Calculated properties

compound & symmetry & case & functional & remark & calculated energy gap [eV] & lab value \\
\hline
HfTiNiSi$_2$(100) surface & No. 119 & 5.7 Å film & HSE06 & - & 0.00 & - \\
GaAlTe$_3$ & No. 9 & - & r2SCAN+rVV10 & - & 0.99 & - \\
Tl2SeS & P4/mbm & - & HSE06+D3 & - & 0.73 & - \\
Ba$_3$Al$_3$Si$_2$ & No. 63 & - & r2SCAN & - & 0.00 & - \\
cinnabar-type HgSe & P3221 & - & DD-RSH-CAM with spin-orbit coupling & - & 1.51 & HgSe (F-43m): band gap = 0.0 eV (zero-gap material) \\
NdPdScSe$_3$ & No. 11 & - & HSE06 & 4f levels left out & 0.00 & - \\
TaCoGe & No. 129 & on the lattice of ZrCoGe & BEEF-vdW & - & 0.00 & - \\
Cu$_2$MgGeSe$_4$ & No. 121 & - & HSE06 & - & 1.22 & - \\